r2SCAN+rVV10 run on hexagonal titanium(0001)/monoclinic manganese phosphorus trisulfide (001) (remark: this method failed a lab check: work of separation) finished: work of separation W_sep = 4.22 J/m2
r²SCAN run on InPd2Mg2 [#127] finished: shear modulus μ = 27 GPa, Young's modulus E = 72 GPa
r²SCAN run on In2PtLa [#63] finished: computed E_g^SOC = 0.00 eV
r2SCAN+rVV10 run on a-Zn34.6Sn6.5Mg5.6O53.3 (remark: a learned potential made the glass) finished: gravimetric density = 5.562 g/cm^3, elastic modulus = 107.118 GPa, mean cationic coordination number ⟨CN⟩ = 4.480, avg. bond length = 2.004 Å, energy of formation from the elements = -1.738 eV atom⁻¹
r2SCAN+rVV10 run on orthorhombic dicobalt silicide (100)/orthorhombic GeAsSe(001) (remark: this method failed a lab check: work of separation) finished: work of separation W_sep = 2.23 J/m2
r2SCANh run on MgGeS3 [#62] finished: computed E_gap = 1.1 eV
r²SCAN run on Ga5Pt3Ba2 [#72] finished: g(E_F) = 0.40 per eV per atom
r2SCAN+rVV10 run on amorphous Zr90Al10 oxide (remark: a learned potential made the glass) finished: harmonic heat capacity at 100 K = 0.178 kJ/(kg K), harmonic heat capacity at 150 K = 0.284 kJ/(kg K), harmonic heat capacity at 200 K = 0.368 kJ/(kg K), harmonic heat capacity at 250 K = 0.430 kJ/(kg K), harmonic heat capacity at 300 K = 0.475 kJ/(kg K), harmonic heat capacity at 400 K = 0.532 kJ/(kg K)
HSE06+D3 run on α-KrF2 [#139], at 6 GPa finished: min. optical phonon freq. at Γ (imag. as negative) = 200.2 1/cm
r²SCAN run on InIrSr [#62] finished: optical absorption per unit volume of a small spherical particle in water between 400 and 700 nm = 19 μm²/μm³, optical absorption per unit volume of a small spherical particle in water between 700 and 1350 nm = 5.3 μm²/μm³
r2SCAN, averaged at 300 K, over all directions run on TbH2Br [#166] finished: average hole effective mass = 0.28 m_0
r²SCAN run on BiZn2Au10 [#69] finished: g(E_F) = 0.31 per eV per atom
r²SCAN run on Sc2Ti4Ga3C3 [C2/c] finished: plasma energy = 2.78 eV, rms Fermi velocity ⟨v_F²⟩^(1/2) = 3.55 ×10⁵ m/s, product of resistivity and mean free path = 23.1 ×10⁻¹⁶ Ω m², smallest intraband plasma frequency = 1.59 eV, largest principal value of ω_p = 3.28 eV, resistivity × MFP along the best axis = 16.8 ×10⁻¹⁶ Ω m²
r²SCAN run on CuCaSi [#109] finished: maximum ρλ over the transport axes = 16.2 ×10⁻¹⁶ Ω m²
r2SCAN + spin-orbit coupling run on SrMg2BiSb [P3m1] (remark: The undoped crystal's own electrons and holes change the coefficient by 10 μV/K or more up to 10¹⁸ per cm³ at 900 K, and the second set's often at heavier doping and lower temperature too. Those values hang on the gap, and on giving electrons and holes the same relaxation time. r2SCAN usually makes a gap too narrow. HSE06 gives these bands a gap of 0.86 eV) finished: a-axis electrical conductivity per relaxation time σ/τ of the undoped material at 600 K = 0.0046 ×10¹⁸ per Ω m s, a-axis electrical conductivity per relaxation time σ/τ of the undoped material at 900 K = 0.11 ×10¹⁸ per Ω m s, undoped conductivity σ along lattice vector c divided by scattering time τ at 600 K = 0.0016 ×10¹⁸ per Ω m s, undoped conductivity σ along lattice vector c divided by scattering time τ at 900 K = 0.040 ×10¹⁸ per Ω m s
r²SCAN run on Ga2Rh3Ca [#191] finished: shear modulus μ = 66.5 GPa, Young's modulus E = 172 GPa, Poisson ratio (ν) = 0.30, volumetric mass density = 7.91 g/cm^3, incompressibility K = 138 GPa, Ranganathan–Ostoja-Starzewski anisotropy index = 0.17
HSE run on CoHf2 [#164] (remark: doubtful; without LO-TO splitting) finished: maximum zone-center phonon frequency (no LO-TO splitting) = 176 1/cm
r²SCAN run on IrBiTe [P213] (remark: without LO-TO splitting) finished: maximum zone-center phonon frequency (no LO-TO splitting) = 183 1/cm
r2SCAN shifted to the HSE06 gap run on Cu3AgS2 [#72] finished: n(0) = 2.62, high-frequency dielectric constant = 6.87, real part of the complex refractive index at 589 nm = 2.89, optical anisotropy Δn in the long-wavelength limit = 0.141, birefringence Δn at 589 nm = 0.242, threshold energy for direct absorption of 1 per micrometer = 2.38 eV
r²SCAN run on Zn2PdMgLa [#44] finished: R(450 nm) = 54 %, R(550 nm) = 65 %, R(633 nm) = 62 %, R(650 nm) = 62 %
MS2 run on Al3Pt4Ti [#123] finished: average volume per atom = 15 Å³ per atom
r²SCAN run on Pd6La2GeB [#166] finished: mean ε2 over 800–2500 nm (interband only, no Drude term) = 28
r2SCAN + spin-orbit coupling run on VCu3O4 [#121] (remark: The undoped crystal's own electrons and holes change the coefficient by 10 μV/K or more up to 10²⁰ per cm³ at 600 K and up to 10²⁰ at 900 K, and the second set's often at heavier doping and lower temperature too. Those values, of which some even have their sign reversed, hang on the gap, and on giving electrons and holes the same relaxation time. r2SCAN usually makes a gap too narrow. HSE06 gives these bands a gap of 1.79 eV) finished: a-axis electrical conductivity per relaxation time σ/τ of the undoped material at 300 K = 0.0011 ×10¹⁸ per Ω m s, a-axis electrical conductivity per relaxation time σ/τ of the undoped material at 600 K = 0.19 ×10¹⁸ per Ω m s, a-axis electrical conductivity per relaxation time σ/τ of the undoped material at 900 K = 1.3 ×10¹⁸ per Ω m s, undoped conductivity σ along lattice vector c divided by scattering time τ at 300 K = 0.0012 ×10¹⁸ per Ω m s, undoped conductivity σ along lattice vector c divided by scattering time τ at 600 K = 0.20 ×10¹⁸ per Ω m s, undoped conductivity σ along lattice vector c divided by scattering time τ at 900 K = 1.3 ×10¹⁸ per Ω m s
HSE run on cubic diamond (C), Ge–C defect pair (Ge_C–C_i) (remark: another spin is within 0.1 eV) finished: total magnetization for charge state q = 0 = 0 Bohr magnetons
HSE run on Si2(CN2)N2 [Aea2], N vacancy, site 8b at 0.03 0.09 0.06 (remark: further charges may be stable) finished: (+/0) thermodynamic transition level above the valence band edge = 2.95 eV, donor ionization energy (+/0) = 2.84 eV, acceptor ionization energy (0/−) = 3.91 eV, (0/−) thermodynamic transition level below the conduction band edge = 1.89 eV
r2SCAN+U run on BaCo2(AsO4)2 [R-3], neutral O vacancy, site 6c at 0 0 0.35, O-rich finished: formation energy E_f = 2.5 eV
r²SCAN run on AlFeKH6 [#149] finished: bulk elastic modulus = 48 GPa
HSE run on ordered Rb0.25Na0.75PaO3 [#204] finished: computed E_gap = 5.0 eV
r²SCAN run on BaIrPd2In4 [R-3m], 193Ir Mössbauer spectrum finished: Ir Mössbauer isomer shift with respect to iridium metal = -1.11 mm/s
GGA-PBEsol run on LaPbNaBr6 [#143] finished: unit-cell edge length a = 7.975 Å, c-axis lattice parameter = 4.577 Å, volumetric mass density = 5.589 g/cm^3, mean NN distance = 3.035 Å
r²SCAN run on InZnAg2 [#123] finished: maximum ρλ over the transport axes = 16.6 ×10⁻¹⁶ Ω m²
PET-OMat-S (machine-learned potential) run on Co2Zn3Y [#65] (remark: without LO-TO splitting) finished: maximum zone-center phonon frequency (no LO-TO splitting) = 277 1/cm